Calculated properties

## orthorhombic Cs2MnBr4 (cesium tetrabromomanganate(II)) (Pnma)
r2SCAN+U+rVV10 results
energy above the ground-state hull: 23 meV/atom
crystallographic density D_x: 3.99 g/cm³
experimental value: density = 3.81 g/cm³ (orthorhombic, flotation)

## trigonal SrInPuBr6 (P-31c)
r2SCAN+U results
calculated energy band gap: 1.8 eV

## Pm-3m KZnF3(100) on Fd-3m CoCr2O4(100)
r2SCAN+rVV10 results
work of separation W_sep: 1.66 J m-2
closest atomic contact across the interface: 1.89 angstrom
dipole-induced potential shift at the interface: -1.99 eV

## C12H44Cl2MnN8O10 (P-1)
r2SCAN + spin-orbit coupling results
MAE/V: 0.0004 MJ/m³
spin magnetization: 0.09 T

## HfAsO4F (C2/m)
PBEsol results
formation energy from the elements: -2.5 eV per atom

## Ti2AlN (R-3m), (0001) surface, ending in Ti over N
r²SCAN results
vacuum work function: 4.7 eV

## Ni2RhCu3 (P21/m)
r²SCAN results
bulk resistivity times mean free path along the axis where the product is largest: 15.0 ×10⁻¹⁶ Ω m²
transport spin polarization P_t: 53 %

## Ti2IrGe2 (P4/mbm)
r²SCAN results
formation energy from the elements: -0.7 eV per atom

## tetragonal Cu3Ga3SiSe8 (P-4)
r²SCAN results
energy above the ground-state hull: 6 meV/atom
cohesive energy E_c: 3.57 eV per atom
crystallographic density D_x: 5.23 g/cm³

## Fm-3m KF(100) on Fm-3m PbSe(100)
r2SCAN+rVV10 results
work of separation W_sep: 0.267 J m-2
closest atomic contact across the interface: 2.73 angstrom
dipole-induced potential shift at the interface: -1.15 eV

## orthorhombic SBr4 (sulfur tetrabromide) (Ama2)
r2SCAN+rVV10 shifted to the HSE06 gap results
photon energy at which the direct absorption coefficient reaches 1 μm⁻¹: 2.85 eV
calculated energy difference ΔE (absorption onset minus band gap): 0.21 eV
photon energy at which the direct absorption coefficient reaches 10 μm⁻¹: 3.01 eV
direct optical absorption coefficient α at λ = 589 nm: 0.00 per μm
ideal solar cell efficiency for a 0.5 μm thick absorber with direct absorption only: 5.7 %

## monoclinic TiTa2Nb2 (C2/m)
PBEsol results
ω_log (with SOC): 14.3 meV
intrinsic London penetration depth including spin-orbit interaction: 56 nm
coherence length ξ of the defect-free superconductor with spin-orbit interaction: 9.0 nm
Fermi-surface variation of the superconducting energy gap Δ, spin-orbit interaction included: 18 %
electron–phonon coupling constant times mean square phonon energy, including spin–orbit coupling: 388 meV²